DFT results

## Ca2Cu3O5 [Cmmm, No. 65]
DFT-r2SCAN results
coefficient of thermal expansion (CTE) in the a direction at 300 K: 8.7 ppm/°C
b-axis CTE at 300 K: 5.2 ppm/°C
coefficient of thermal expansion (CTE) in the c direction at 300 K: 26.0 ppm/°C

## CaFe2O4-type BaLa2O4
DFT-r2SCAN results
coefficient of thermal expansion (CTE) in the a direction at 300 K: 19.8 ppm/°C
b-axis CTE at 300 K: 8.4 ppm/°C
coefficient of thermal expansion (CTE) in the c direction at 300 K: 9.6 ppm/°C